Simulation summary

silver indium fluoride (Ag<sub>3</sub>InF<sub>8</sub>) in No. 1 by r²SCAN => field gradient Vzz (In) -9.75 ×10²¹ V/m², field gradient's asymmetry (In) 0.10, quadrupole coupling size (In) 182 MHz, highest NQR line (In) 30.3 MHz
lanthanum iridium boride (La<sub>2</sub>Ir<sub>5</sub>B<sub>4</sub>) in No. 69 by r²SCAN => field gradient Vzz (La) -19.7 ×10²¹ V/m², field gradient's asymmetry (La) 0.98, quadrupole coupling size (La) 98.3 MHz, highest NQR line (La) 18.9 MHz, field gradient Vzz (B) 0.68 ×10²¹ V/m², field gradient's asymmetry (B) 0.64
intermetallic Hf<sub>2</sub>RhIn in No. 123 by r²SCAN => field gradient Vzz (In) -12.6 ×10²¹ V/m², field gradient's asymmetry (In) 0.00, quadrupole coupling size (In) 235 MHz, highest NQR line (In) 39.1 MHz
CH<sub>7</sub>N<sub>7</sub>O<sub>4</sub> in No. 7 by r²SCAN+rVV10 => field gradient Vzz (C) 2.54 ×10²¹ V/m², field gradient's asymmetry (C) 0.17